| formula | space group | method | k_film(193 nm) | thin-film refractive index (n) at λ = 193 nm |
|---|---|---|---|---|
| BaCaSbI | R3m | r²SCAN with the gap of HSE06, with independent particles | 1.41 | 1.72 |
| Sc₄SbTe₄ | C2/m | r²SCAN+rVV10, with independent particles | 1.70 | 1.77 |